Computed values

Formula, Space group, Theory, P-type doping limit above G0W0's valence-band top [eV], N-type doping limit below G0W0's conduction-band bottom [eV]
Cd3Te2Se, "Cc, No. 9", "r²SCAN+rVV10 for the defects, against the other code's G0W0 band edges", 0.37, -0.87